Crystal  Symmetry  Case  Method  Result
BaAu<sub>2</sub>SiSe<sub>4</sub>  I222, No. 23  -  r²SCAN+rVV10, harmonic  maximum phonon frequency (dispersion-corrected r2SCAN) 427 cm⁻¹; harmonic vibrational entropy at 298 K from r2SCAN 339.2 J/(mol K)
Nb-Fe-Co-Ir compound NbFeCoIr  Pmmm, No. 47  -  DFT (r2SCAN)  energy above the ground-state hull 191 meV atom⁻¹; E<sub>coh</sub> 5.95 eV/atom; DOS(E<sub>F</sub>) 0.64 per eV per atom; band value of the electronic specific heat coefficient 6.00 mJ/(mol K²); ρ 12.33 g/cc; formation energy with SOC -0.214 eV/atom
Zr-Ni-Al compound Zr<sub>3</sub>Ni<sub>4</sub>Al<sub>2</sub>  C2/m, No. 12  -  DFT (r2SCAN)  energy above the ground-state hull 88 meV atom⁻¹; E<sub>coh</sub> 5.29 eV/atom; DOS(E<sub>F</sub>) 0.72 per eV per atom; band value of the electronic specific heat coefficient 15.39 mJ/(mol K²); ρ 6.65 g/cc
yttrium bismuth vanadium oxide YBiV<sub>2</sub>O<sub>8</sub>  I-4m2, No. 119  -  DFT (PBEsol)  directionally averaged linear coefficient of thermal expansion (CTE) at 300 K 4.727 ppm/K; basal-plane linear expansion coefficient α<sub>⊥</sub> at 300 K 2.588 ppm/K; linear thermal expansivity along c at 300 K 9.004 ppm/K; mode-averaged Grüneisen parameter at T = 300 K 0.778; Cp (300 K) 228.8 J/(mol K); S(298.15 K) 258.0 J/(mol K)
ordered ZrNi<sub>2</sub>In<sub>0.5</sub>Al<sub>0.5</sub>  P-3m1, No. 164  -  DFT (r2SCAN)  energy above the ground-state hull 30 meV atom⁻¹; E<sub>coh</sub> 5.01 eV/atom; DOS(E<sub>F</sub>) 0.64 per eV per atom; band value of the electronic specific heat coefficient 6.00 mJ/(mol K²); ρ 7.63 g/cc
scandium carbide Sc<sub>2</sub>C  Cmcm, No. 63  -  DFT (r2SCAN)  energy above the ground-state hull 90 meV atom⁻¹; E<sub>coh</sub> 5.71 eV/atom; DOS(E<sub>F</sub>) 0.50 per eV per atom; band value of the electronic specific heat coefficient 3.57 mJ/(mol K²); ρ 3.10 g/cc
Nb4Mo2Ge3C3  C2/c  -  DFT (r2SCAN)  energy above the ground-state hull 45 meV atom⁻¹; E<sub>coh</sub> 6.39 eV/atom; DOS(E<sub>F</sub>) 0.51 per eV per atom; band value of the electronic specific heat coefficient 14.5 mJ/(mol K²); ρ 8.11 g/cc
MoIrAl  Imma  -  PBEsol+DMFT  electronic specific heat coefficient 5.091 mJ/(mol K²)
neptunium platinum silicide NpPt<sub>5</sub>Si  P4/mmm, No. 123  -  DFT (r2SCAN)  energy above the ground-state hull 0.0 meV atom⁻¹; E<sub>coh</sub> 6.19 eV/atom; DOS(E<sub>F</sub>) 0.41 per eV per atom; band value of the electronic specific heat coefficient 6.72 mJ/(mol K²); ρ 17.47 g/cc
copper cobalt chromium oxide Cu<sub>2</sub>CoCrO<sub>4</sub>  P-3m1, No. 164  -  r²SCAN+U  S<sub>vib</sub>(50 K) 9.6 J/(mol K); S<sub>vib</sub>(100 K) 35.2 J/(mol K); S<sub>vib</sub>(200 K) 91.2 J/(mol K); S<sub>vib</sub>(298 K) 141.6 J/(mol K); S<sub>vib</sub>(600 K) 257.6 J/(mol K); S<sub>vib</sub>(1000 K) 354.4 J/(mol K)
molybdenum chromium silicide MoCrSi<sub>4</sub>  P4/mmm, No. 123  -  DFT (r2SCAN)  energy above the ground-state hull 21 meV atom⁻¹; E<sub>coh</sub> 4.98 eV/atom; DOS(E<sub>F</sub>) 0.06 per eV per atom; band value of the electronic specific heat coefficient 0.84 mJ/(mol K²); ρ 5.75 g/cc
Ti-Ni-Co compound TiNiCo<sub>6</sub>  Fm-3m, No. 225  -  PBEsol+DMFT  electronic specific heat coefficient 89.20 mJ/(mol K²)
Ca2Au7Ge  P-4m2  -  DFT (r2SCAN)  energy above the ground-state hull 88 meV atom⁻¹; E<sub>coh</sub> 3.64 eV/atom; DOS(E<sub>F</sub>) 0.31 per eV per atom; band value of the electronic specific heat coefficient 7.3 mJ/(mol K²); ρ 12.07 g/cc; formation energy with SOC -0.439 eV/atom
Co-Ga-Al compound Co<sub>3</sub>Ga<sub>2</sub>Al<sub>2</sub>  R-3m, No. 166  (0001) slab, 6.4 Å thick film  PBEsol+DMFT  electronic specific heat coefficient 13.965 mJ/(mol K²)
BiIn2Te4  P4/nnc  -  r²SCAN+rVV10  heat capacity at 50 K and constant volume 98.0 J/(mol K); heat capacity at 100 K and constant volume 144.9 J/(mol K); heat capacity at 200 K and constant volume 165.9 J/(mol K); heat capacity at 298 K and constant volume 170.8 J/(mol K); heat capacity at 600 K and constant volume 173.6 J/(mol K); heat capacity at 1000 K and constant volume 174.3 J/(mol K)
MoIrPt2  Pmm2  -  DFT (r2SCAN)  energy above the ground-state hull 84 meV atom⁻¹; E<sub>coh</sub> 6.28 eV/atom; DOS(E<sub>F</sub>) 0.67 per eV per atom; band value of the electronic specific heat coefficient 6.36 mJ/(mol K²); ρ 18.83 g/cc; formation energy with SOC -0.235 eV/atom
vanadium tungsten nitride V<sub>2</sub>W<sub>3</sub>N<sub>5</sub>  P-6m2, No. 187  -  PBEsol+DMFT  electronic specific heat coefficient 12.57 mJ/(mol K²)
palladium selenide Pd<sub>2</sub>Se<sub>3</sub>  C2/m, No. 12  -  DFT (r2SCAN)  energy above the ground-state hull 111 meV atom⁻¹; E<sub>coh</sub> 3.40 eV/atom; DOS(E<sub>F</sub>) 0.34 per eV per atom; band value of the electronic specific heat coefficient 3.95 mJ/(mol K²); ρ 7.11 g/cc
Ti2FeRu3Rh2B2  P2/m  -  DFT (r2SCAN)  energy above the ground-state hull 16 meV atom⁻¹; E<sub>coh</sub> 6.22 eV/atom; DOS(E<sub>F</sub>) 0.35 per eV per atom; band value of the electronic specific heat coefficient 8.2 mJ/(mol K²); ρ 9.11 g/cc
Gd-Ni-Bi compound GdNiBi<sub>2</sub>  P4/nmm, No. 129  -  PBEsol+DMFT  electronic specific heat coefficient 6.260 mJ/(mol K²)
YSc2MgC  P4/mmm  -  DFT (r2SCAN)  energy above the ground-state hull 35 meV atom⁻¹; E<sub>coh</sub> 4.66 eV/atom; DOS(E<sub>F</sub>) 0.66 per eV per atom; band value of the electronic specific heat coefficient 7.75 mJ/(mol K²); ρ 3.36 g/cc
GeSb<sub>4</sub>Te<sub>6</sub>S  P-3m1, No. 164  -  r²SCAN+rVV10  heat capacity at 50 K and constant volume 167 J/(mol K); heat capacity at 100 K and constant volume 251 J/(mol K); heat capacity at 200 K and constant volume 286 J/(mol K); heat capacity at 298 K and constant volume 293 J/(mol K); heat capacity at 600 K and constant volume 298 J/(mol K); heat capacity at 1000 K and constant volume 299 J/(mol K)
Ti<sub>2</sub>ZnN MAX phase  -  -  DFT (r2SCAN)  S<sub>vib</sub>(50 K) 6.4 J/(mol K); S<sub>vib</sub>(100 K) 24.0 J/(mol K); S<sub>vib</sub>(200 K) 60.8 J/(mol K); S<sub>vib</sub>(298 K) 90.4 J/(mol K); S<sub>vib</sub>(600 K) 152.4 J/(mol K); S<sub>vib</sub>(1000 K) 201.6 J/(mol K)
V-Ni-Al compound V<sub>3</sub>Ni<sub>12</sub>Al  P4/mmm, No. 123  -  DFT (r2SCAN)  energy above the ground-state hull 35 meV atom⁻¹; E<sub>coh</sub> 4.84 eV/atom; DOS(E<sub>F</sub>) 0.75 per eV per atom; band value of the electronic specific heat coefficient 28.3 mJ/(mol K²); ρ 8.40 g/cc
Nb-Pd-Al compound NbPdAl  I4mm, No. 107  -  DFT (r2SCAN)  energy above the ground-state hull 17 meV atom⁻¹; E<sub>coh</sub> 5.31 eV/atom; DOS(E<sub>F</sub>) 0.33 per eV per atom; band value of the electronic specific heat coefficient 2.34 mJ/(mol K²); ρ 8.09 g/cc
vanadium gold sulfide V<sub>2</sub>AuS<sub>4</sub>  Imm2, No. 44  (1 0 0) slab, 4.7 Å thick film  PBEsol+DMFT  electronic specific heat coefficient 17.563 mJ/(mol K²)
La-Ag-Au-Al compound La<sub>2</sub>Ag<sub>3</sub>AuAl<sub>4</sub>  P-4m2, No. 115  -  DFT (r2SCAN)  energy above the ground-state hull 44 meV atom⁻¹; E<sub>coh</sub> 3.91 eV/atom; DOS(E<sub>F</sub>) 0.60 per eV per atom; band value of the electronic specific heat coefficient 14.1 mJ/(mol K²); ρ 7.10 g/cc; formation energy with SOC -0.490 eV/atom
La-Au-Ga compound La<sub>3</sub>Au<sub>2</sub>Ga<sub>9</sub>  Immm, No. 71  -  DFT (r2SCAN)  energy above the ground-state hull 82 meV atom⁻¹; E<sub>coh</sub> 3.79 eV/atom; DOS(E<sub>F</sub>) 0.37 per eV per atom; band value of the electronic specific heat coefficient 12.2 mJ/(mol K²); ρ 8.32 g/cc; formation energy with SOC -0.640 eV/atom
Sr<sub>3</sub>Te<sub>2</sub>Se  P-3m1, No. 164  -  r²SCAN+rVV10  S<sub>vib</sub>(50 K) 40.2 J/(mol K); S<sub>vib</sub>(100 K) 111.0 J/(mol K); S<sub>vib</sub>(200 K) 204.0 J/(mol K); S<sub>vib</sub>(298 K) 261.6 J/(mol K); S<sub>vib</sub>(600 K) 365.4 J/(mol K); S<sub>vib</sub>(1000 K) 441.6 J/(mol K)
Zr2TiSn  P4/mmm  -  PBEsol+DMFT  electronic specific heat coefficient 11.728 mJ/(mol K²)
Y-Co-Zn-Al compound Y<sub>3</sub>CoZn<sub>2</sub>Al<sub>3</sub>  P-62m, No. 189  -  PBEsol+DMFT  electronic specific heat coefficient 24.642 mJ/(mol K²)
tantalum tungsten boride Ta<sub>3</sub>W<sub>2</sub>B<sub>12</sub>  R-3m, No. 166  -  r²SCAN, harmonic  r2SCAN upper-to-lower edge frequency ratio of the lowest phonon band gap (1 if no gap) 2.17; zero-point vibrational energy (ZPVE) from the r2SCAN meta-GGA 94.0 meV atom⁻¹; harmonic vibrational entropy at 298 K from r2SCAN 236 J/(mol K)